Calculated properties

Ba2SnF8 (C2/m)
functional: r²SCAN
unit cell volume: 404.1 Å³
number of atoms in the cell: 22
volume per atom: 18.37 Å³

zinc-blende ZrC (F-43m)
functional: GGA-PBE
unit cell volume (Z = 4): 132.0 Å³

ScCuSi (Pnma)
functional: r²SCAN
unit cell volume (Z = 4): 186.5 Å³

In7NAs6 (R3m)
functional: r²SCAN
unit cell volume (hexagonal axes): 1116 Å³
number of formula units Z: 3

Ba2Al2GeSi (P-6m2)
functional: r²SCAN
unit cell volume: 169.1 Å³
number of formula units Z: 1

La2Au (P-3m1)
functional: HSE
unit cell volume (3 atoms): 101.0 Å³

TiNbO4 (I41md)
functional: r²SCAN+U
unit cell volume: 273.8 Å³
number of formula units Z: 4
volume per atom: 11.41 Å³

Cr4In (P-1)
functional: r²SCAN-L
unit cell volume: 65.25 Å³
number of formula units Z: 1